Computed values

With r²SCAN, we obtain for YGeSe (space group #139) a cell volume V (Z = 4) of 271.7 Å³.